Simulation summary

formula & functional & remark & result \\
\hline
delafossite Se2TlYb & r2SCAN+rVV10 & - & nearest neighbours (Yb–Se) 2.84 Å; nearest neighbours (Tl–Se) 3.24 Å \\
alpha-zirconium diiodide & r2SCAN + spin-orbit coupling & The undoped crystal's own electrons and holes change the coefficient by 10 μV/K or more up to 10¹⁸ per cm³ at 300 K, up to 10²⁰ at 600 K and up to 10²⁰ at 900 K, and the second set's often at heavier doping and lower temperature too. Those values, of which some even have their sign reversed, hang on the gap, and on giving electrons and holes the same relaxation time. r2SCAN usually makes a gap too narrow & undoped conductivity over relaxation time (third, 300 K) 0.0099 ×10¹⁸ per Ω m s; undoped conductivity over relaxation time (third, 600 K) 0.33 ×10¹⁸ per Ω m s; undoped conductivity over relaxation time (third, 900 K) 1.1 ×10¹⁸ per Ω m s \\